Calculated properties

| Crystal | Space group | Functional | Result |
|---|---|---|---|
| BaSrMgMoO6 | F-43m | DFT-r2SCAN | volume of the unit cell 512.4 Å³; number of atoms in the cell 40 |
| silver thallium gallium selenide (Ag₃TlGa₂Se₆) | I4̄, #82 | DFT-HSE06 | volume of the unit cell (48 atoms) 1272 Å³; volume per atom 26.49 Å³ |
| Y-Ir-Cu compound Y₂IrCu | P2₁/m, #11 | DFT-r2SCAN | volume of the unit cell 171.8 Å³; number of formula units Z 2 |
| Cd₄P₂I₃ | Pbca, #61 | DFT-PBE | volume of the unit cell 2177 Å³; number of atoms in the cell 72 |
| caesium silver antimony iodide | P4/mmm, #123 | DFT-PBEsol | volume of the unit cell 419.2 Å³; number of formula units Z 1 |
| Hf-Ti-W compound HfTi₄W₅ | P4/mmm, #123 | DFT-r2SCAN | volume of the unit cell 163.7 Å³; number of formula units Z 1 |
| GaCo₂O₃F | Pnma, #62 | PBE+U | volume of the unit cell (Z = 4) 332.4 Å³ |
| Cu₂LiSbS₄ | I4̄2m, #121 | HSE06+D3 | volume of the unit cell 307.8 Å³; number of atoms in the cell 16 |
| L12 Ni₃V | Pm3̄m, #221 | SevenNet-l3i5 (machine-learned potential) | volume of the unit cell 44.78 Å³; number of atoms in the cell 4 |
| half-Heusler BiPtLu | - | r2SCAN+rVV10 | volume of the unit cell (Z = 4) 286.2 Å³ |
| Mg-Ti-Ni compound MgTiNi | P4/nmm, #129 | PET-OMat-S (machine-learned potential) | volume of the unit cell (6 atoms) 95.14 Å³ |
| hexagonal disilver oxide | - | PBE+D4 | volume of the unit cell 42.22 Å³; number of atoms in the cell 3; volume per atom 14.07 Å³ |